Simulation summary

r2SCAN meta-GGA predicts that ordered Cs₀.₂₅K₀.₅Li₀.₂₅Ge₀.₅Si₀.₅ (Cmcm) has a volume of the conventional unit cell of 1007 Å³ and a number of atoms in the cell of 32.
r²SCAN+rVV10 predicts that OsCl4 (Cmmm) has a volume of the conventional unit cell (10 atoms) of 232.1 Å³.
GFN1-xTB (tight binding) gives AlGa₅InAs₇ (R3m) a volume of the conventional unit cell (hexagonal axes, Z = 3) of 996.3 Å³.
DFT (PBEsol) predicts that B2 GaCo (Pm-3m) has a volume of the conventional unit cell of 22.90 Å³ and a number of atoms in the cell of 2.
MACE-MPA-0 (machine-learned potential) gives GaB6P7 (R3m) a volume of the conventional unit cell (hexagonal axes) of 527.3 Å³ and a number of formula units Z of 3.
DFT (PBEsol) predicts that Sr3Li (Pm-3m) has a volume of the conventional unit cell (4 atoms) of 180.6 Å³.
r2SCAN meta-GGA gives Mg₃Zn₅Mo₈O₃₃ (Pm) a volume of the conventional unit cell of 644.8 Å³ and a number of atoms in the cell of 49.
r²SCAN+rVV10 gives SnPd₆Mg₅ (P2/m) a volume of the conventional unit cell (12 atoms) of 190.5 Å³ and a volume per atom of 15.88 Å³.
DFT (PBEsol) gives Nb₂SrPb₃O₉ (P-3m1) a volume of the conventional unit cell of 233.8 Å³ and a number of atoms in the cell of 15.
DFT (PBE) predicts that ZnCa₃F₈ (Cmmm) has a volume of the conventional unit cell (24 atoms) of 315.8 Å³.
r2SCAN meta-GGA gives MgAs2 (I4122) a volume of the conventional unit cell of 289.6 Å³, a number of formula units Z of 4 and a volume per atom of 24.13 Å³.
rev-vdW-DF2 gives α-zirconium nitride iodide (Pmmn) a volume of the conventional unit cell of 145.6 Å³ and a number of atoms in the cell of 6.
r²SCAN+rVV10 predicts that Sr4Ta6O19 (I23) has a volume of the conventional unit cell (Z = 2) of 830.0 Å³.
DFT (PBEsol) gives AlCo₂Si₂ (P-3m1) a volume of the conventional unit cell (Z = 1) of 60.20 Å³.
PET-OMAD-S (machine-learned potential) predicts that Nb₂Ti₃N₅ (R-3m) has a volume of the conventional unit cell (hexagonal axes, 30 atoms) of 293.3 Å³.
DFT-LDA gives GaAlNa₂S₄ (I-4) a volume of the conventional unit cell of 343.0 Å³, a number of formula units Z of 2 and a volume per atom of 21.44 Å³.
MACE-MPA-0 (machine-learned potential) gives half-Heusler YNiBi (F-43m) a volume of the conventional unit cell (Z = 4) of 275.0 Å³ and a volume per atom of 22.91 Å³.
r²SCAN+rVV10 predicts that Sc₆SeTe₈ (P3m1) has a volume of the conventional unit cell (15 atoms) of 442.5 Å³ and a volume per atom of 29.50 Å³.
DFT (PBEsol) gives NiPtFe₂ (R-3m) a volume of the conventional unit cell (hexagonal axes, 12 atoms) of 148.2 Å³.
HSE06 hybrid DFT gives MoGeAs (C2/m) a volume of the conventional unit cell of 198.5 Å³ and a number of formula units Z of 4.
r2SCAN meta-GGA predicts that PtLi₂ (P6/mmm) has a volume of the conventional unit cell (3 atoms) of 40.05 Å³ and a volume per atom of 13.35 Å³.
DFT (PBE) predicts that FeWB (Pnma) has a volume of the conventional unit cell (Z = 4) of 125.4 Å³.
r2SCAN meta-GGA gives Ca2CdN2 (I4/mmm) a volume of the conventional unit cell (Z = 2) of 171.3 Å³.
HSE06 hybrid DFT predicts that Be₄HgSSe₄ (R3m) has a volume of the conventional unit cell (hexagonal axes, 30 atoms) of 556.4 Å³.
MACE-MPA-0 (machine-learned potential) predicts that Sn₃ZrS₇Se (R3m) has a volume of the conventional unit cell (hexagonal axes) of 888.8 Å³ and a number of atoms in the cell of 36.
HSE06 hybrid DFT predicts that CuLiHf₄ (Cmmm) has a volume of the conventional unit cell (Z = 2) of 234.1 Å³ and a volume per atom of 19.51 Å³.
r2SCAN meta-GGA predicts that In₄LaBa₂B₄N₄ (R3m) has a volume of the conventional unit cell (hexagonal axes) of 962.1 Å³, a number of formula units Z of 3 and a volume per atom of 21.38 Å³.
DFT-LDA gives Mo₂W₂S₃Se₅ (P3m1) a volume of the conventional unit cell of 223.0 Å³ and a number of formula units Z of 1.
r2SCAN meta-GGA predicts that Mn₂Mo (P6₃/mmc) has a volume of the conventional unit cell of 162.4 Å³, a number of formula units Z of 4 and a volume per atom of 13.53 Å³.
r2SCAN meta-GGA gives SnRu₂Nd₂C (Immm) a volume of the conventional unit cell of 256.7 Å³ and a number of atoms in the cell of 12.
DFT (PBEsol) gives germanium monoselenide (GeSe) (Pm-3m) a volume of the conventional unit cell (2 atoms) of 39.22 Å³.
PET-OMat-S (machine-learned potential) predicts that GaFeMn (I4mm) has a volume of the conventional unit cell of 75.19 Å³, a number of formula units Z of 2 and a volume per atom of 12.53 Å³.